{"compound": "MnFe2Ni", "space_group": "P3m1", "method": "MS0", "remark": "another spin order may be lower", "magnetic moment per formula unit [μB]": 10.12}